At the DFT-r2SCAN level, RuSi (ruthenium monosilicide) (space group Immm) shows a temperature coefficient of resistivity at room temperature of 0.38 % per K, a 77 K resistivity of 2.2 μΩ-cm, a 300 K resistivity of a 8 nm line along the most conductive of the three axes of 17 μΩ-cm, a current-weighted carrier mean free path ℓ (300 K) of 7.6 nm, a Drude momentum relaxation time at room temperature of 14 fs and an electronic thermal conductivity κe at room temperature estimated using the Wiedemann-Franz law of 37 W/(m K). According to DFT-r2SCAN, Mg2Pt (space group I4/mcm) has a temperature coefficient of resistivity at room temperature of 0.37 % per K, a 77 K resistivity of 1.6 μΩ-cm, a 300 K resistivity of a 8 nm line along the most conductive of the three axes of 37 μΩ-cm, a current-weighted carrier mean free path ℓ (300 K) of 22 nm, a Drude momentum relaxation time at room temperature of 23 fs and an electronic thermal conductivity κe at room temperature estimated using the Wiedemann-Franz law of 69 W/(m K). According to PBEsol+SOC, ordered TiSb0.5P0.5 (space group P6_3/mmc) has a temperature coefficient of resistivity at room temperature of 0.40 % per K, a 77 K resistivity of 2.9 μΩ-cm, a current-weighted carrier mean free path ℓ (300 K) of 12 nm, a Drude momentum relaxation time at room temperature of 34 fs, an electronic thermal conductivity κe at room temperature estimated using the Wiedemann-Franz law of 23 W/(m K) and an unscreened plasma energy ħω_pl of 2.1 eV. According to DFT-r2SCAN, Ti4WIr3 (space group I4/mmm) has a temperature coefficient of resistivity at room temperature of 0.36 % per K, a 77 K resistivity of 5.4 μΩ-cm, a 300 K resistivity of a 8 nm line along the most conductive of the three axes of 42 μΩ-cm, a current-weighted carrier mean free path ℓ (300 K) of 5.1 nm, a Drude momentum relaxation time at room temperature of 9.6 fs and an electronic thermal conductivity κe at room temperature estimated using the Wiedemann-Franz law of 22 W/(m K). At the DFT-r2SCAN level, Nb3B3C (space group Cmcm) shows a temperature coefficient of resistivity at room temperature of 0.41 % per K, a 77 K resistivity of 3.5 μΩ-cm, a 300 K resistivity of a 8 nm line along the most conductive of the three axes of 39 μΩ-cm, a current-weighted carrier mean free path ℓ (300 K) of 8.0 nm, a Drude momentum relaxation time at room temperature of 9.8 fs and an electronic thermal conductivity κe at room temperature estimated using the Wiedemann-Franz law of 25 W/(m K). At the DFT-r2SCAN level, Ca2Ir2Cu (space group Immm) shows a temperature coefficient of resistivity at room temperature of 0.35 % per K, a 77 K resistivity of 1.9 μΩ-cm, a 300 K resistivity of a 8 nm line along the most conductive of the three axes of 7.0 μΩ-cm, a current-weighted carrier mean free path ℓ (300 K) of 18 nm, a Drude momentum relaxation time at room temperature of 25 fs and an electronic thermal conductivity κe at room temperature estimated using the Wiedemann-Franz law of 73 W/(m K). According to DFT-PBEsol, Ti3P-type Ta3Si has a temperature coefficient of resistivity at room temperature of 0.36 % per K, a 77 K resistivity of 23 μΩ-cm, a 300 K resistivity of a 8 nm line along the most conductive of the three axes of 150 μΩ-cm, a current-weighted carrier mean free path ℓ (300 K) of 2.6 nm, a Drude momentum relaxation time at room temperature of 12 fs and an electronic thermal conductivity κe at room temperature estimated using the Wiedemann-Franz law of 5.5 W/(m K). At the DFT-r2SCAN level, Heusler Ni2ZrIn shows a temperature coefficient of resistivity at room temperature of 0.35 % per K, a 77 K resistivity of 8.9 μΩ-cm, a 300 K resistivity of a 8 nm line along the most conductive of the three axes of 53 μΩ-cm, a current-weighted carrier mean free path ℓ (300 K) of 2.8 nm, a Drude momentum relaxation time at room temperature of 6.2 fs and an electronic thermal conductivity κe at room temperature estimated using the Wiedemann-Franz law of 16 W/(m K). According to DFT-r2SCAN, D0a MoNi3 has a temperature coefficient of resistivity at room temperature of 0.38 % per K, a 77 K resistivity of 2.4 μΩ-cm, a 300 K resistivity of a 8 nm line along the most conductive of the three axes of 13 μΩ-cm, a current-weighted carrier mean free path ℓ (300 K) of 5.5 nm, a Drude momentum relaxation time at room temperature of 15 fs and an electronic thermal conductivity κe at room temperature estimated using the Wiedemann-Franz law of 34 W/(m K). According to DFT-r2SCAN, Ti5CN4 (space group R-3m) has a temperature coefficient of resistivity at room temperature of 0.45 % per K, a 77 K resistivity of 1.3 μΩ-cm, a 300 K resistivity of a 8 nm line along the most conductive of the three axes of 28 μΩ-cm, a current-weighted carrier mean free path ℓ (300 K) of 4.3 nm, a Drude momentum relaxation time at room temperature of 6.1 fs and an electronic thermal conductivity κe at room temperature estimated using the Wiedemann-Franz law of 38 W/(m K). At the DFT-r2SCAN level, ZrCuSiP (space group P4/nmm) shows a temperature coefficient of resistivity at room temperature of 0.42 % per K, a 77 K resistivity of 1.2 μΩ-cm, a 300 K resistivity of a 8 nm line along the most conductive of the three axes of 50 μΩ-cm, a current-weighted carrier mean free path ℓ (300 K) of 21 nm, a Drude momentum relaxation time at room temperature of 29 fs and an electronic thermal conductivity κe at room temperature estimated using the Wiedemann-Franz law of 47 W/(m K). At the PBEsol+SOC level, NbAu2 (space group P6/mmm) shows a temperature coefficient of resistivity at room temperature of 0.36 % per K, a 77 K resistivity of 2.1 μΩ-cm, a 300 K resistivity of a 8 nm line along the most conductive of the three axes of 9.8 μΩ-cm, a current-weighted carrier mean free path ℓ (300 K) of 12 nm, a Drude momentum relaxation time at room temperature of 16 fs and an electronic thermal conductivity κe at room temperature estimated using the Wiedemann-Franz law of 53 W/(m K). According to DFT-r2SCAN, Ca3Mg4In4 (space group Immm) has a temperature coefficient of resistivity at room temperature of 0.35 % per K, a 77 K resistivity of 6.6 μΩ-cm, a 300 K resistivity of a 8 nm line along the most conductive of the three axes of 39 μΩ-cm, a current-weighted carrier mean free path ℓ (300 K) of 6.9 nm, a Drude momentum relaxation time at room temperature of 10 fs and an electronic thermal conductivity κe at room temperature estimated using the Wiedemann-Franz law of 22 W/(m K). According to DFT-r2SCAN, CaGa4 (space group C2/m) has a temperature coefficient of resistivity at room temperature of 0.35 % per K, a 77 K resistivity of 7.2 μΩ-cm, a 300 K resistivity of a 8 nm line along the most conductive of the three axes of 60 μΩ-cm, a current-weighted carrier mean free path ℓ (300 K) of 12 nm, a Drude momentum relaxation time at room temperature of 12 fs and an electronic thermal conductivity κe at room temperature estimated using the Wiedemann-Franz law of 20 W/(m K). According to DFT-r2SCAN, Y2Rh3Ga (space group R-3m) has a temperature coefficient of resistivity at room temperature of 0.35 % per K, a 77 K resistivity of 4.7 μΩ-cm, a 300 K resistivity of a 8 nm line along the most conductive of the three axes of 25 μΩ-cm, a current-weighted carrier mean free path ℓ (300 K) of 6.8 nm, a Drude momentum relaxation time at room temperature of 12 fs and an electronic thermal conductivity κe at room temperature estimated using the Wiedemann-Franz law of 29 W/(m K). According to DFT-r2SCAN, Zr3Al4C6 (space group R-3m) has a temperature coefficient of resistivity at room temperature of 0.49 % per K, a 77 K resistivity of 2.3 μΩ-cm, a 300 K resistivity of a 8 nm line along the most conductive of the three axes of 50 μΩ-cm, a current-weighted carrier mean free path ℓ (300 K) of 12 nm, a Drude momentum relaxation time at room temperature of 21 fs and an electronic thermal conductivity κe at room temperature estimated using the Wiedemann-Franz law of 20 W/(m K). According to DFT-r2SCAN, rock-salt LaS (space group Fm-3m) has a temperature coefficient of resistivity at room temperature of 0.36 % per K, a 77 K resistivity of 3.0 μΩ-cm, a 300 K resistivity of a 8 nm line along the most conductive of the three axes of 29 μΩ-cm, a current-weighted carrier mean free path ℓ (300 K) of 6.9 nm, a Drude momentum relaxation time at room temperature of 8.4 fs and an electronic thermal conductivity κe at room temperature estimated using the Wiedemann-Franz law of 43 W/(m K). At the PBEsol+SOC level, CaPb3 (space group Pm-3m) shows a temperature coefficient of resistivity at room temperature of 0.34 % per K, a 77 K resistivity of 9.9 μΩ-cm, a 300 K resistivity of a 8 nm line along the most conductive of the three axes of 67 μΩ-cm, a current-weighted carrier mean free path ℓ (300 K) of 7.5 nm, a Drude momentum relaxation time at room temperature of 9.4 fs and an electronic thermal conductivity κe at room temperature estimated using the Wiedemann-Franz law of 17 W/(m K). According to PBEsol+SOC, CaLa4Te5 (space group I4/mmm) has a temperature coefficient of resistivity at room temperature of 0.34 % per K, a 77 K resistivity of 6.6 μΩ-cm, a 300 K resistivity of a 8 nm line along the most conductive of the three axes of 43 μΩ-cm, a current-weighted carrier mean free path ℓ (300 K) of 6.1 nm, a Drude momentum relaxation time at room temperature of 10 fs and an electronic thermal conductivity κe at room temperature estimated using the Wiedemann-Franz law of 23 W/(m K). At the DFT-r2SCAN level, MgNiSi2 (space group P2_1/m) shows a temperature coefficient of resistivity at room temperature of 0.39 % per K, a 77 K resistivity of 1.5 μΩ-cm, a 300 K resistivity of a 8 nm line along the most conductive of the three axes of 18 μΩ-cm, a current-weighted carrier mean free path ℓ (300 K) of 12 nm, a Drude momentum relaxation time at room temperature of 13 fs and an electronic thermal conductivity κe at room temperature estimated using the Wiedemann-Franz law of 58 W/(m K). At the PBEsol+SOC level, BaZn2Sn2 (space group P4/nmm) shows a temperature coefficient of resistivity at room temperature of 0.34 % per K, a 77 K resistivity of 4.6 μΩ-cm, a 300 K resistivity of a 8 nm line along the most conductive of the three axes of 38 μΩ-cm, a current-weighted carrier mean free path ℓ (300 K) of 11 nm, a Drude momentum relaxation time at room temperature of 11 fs and an electronic thermal conductivity κe at room temperature estimated using the Wiedemann-Franz law of 34 W/(m K).